First-principles data

Compound	Space group	Case	Method	Remark	Result
V2CaO6	C2/m, no. 12	missing O atom, site 4i at 0.09 0 0.73, in the growth that favours it most	r2SCAN with HSE06 band edges	further charges may be stable	formation energy with the Fermi level at midgap 1.39 eV
WYB4	Pbam, no. 55	-	r²SCAN	-	phonon mean free path at 50% cumulative lattice thermal conductivity at room temperature (BTE, r2SCAN) 252.9 nm; 4ph scattering rate Γ_4ph normalised by the total rate for heat-carrying modes at room temperature (BTE with r2SCAN force constants) 1.5 %
AgTiF5	Immm	-	r²SCAN	-	E_above_hull 5 meV per atom; cohesive energy 4.67 eV atom⁻¹; theoretical density 3.77 g/cm³
Al5In2P2As5	Cm, no. 8	neutral P on the As site (site 3 of 5), 42-atom cell	HSE03	-	theoretical largest Eg near the Fermi energy 1.542 eV; theoretical energy gap between occupied and unoccupied states 1.542 eV